First-principles data

formula	space group	case	functional	perpendicular strain ε⊥ along the (0001) normal [%]
Ge2Si2C	No. 160	(0001)-plane biaxial strain: -1.2%	r2SCAN	0.512